{"compound": "P-6m2 ZrTe(11-20) on C2221 Y3TaO7(110)", "method": "r²SCAN+rVV10", "shortest nearest-neighbor distance across the interface [Å]": 2.03, "interface dipole barrier [eV]": 1.26}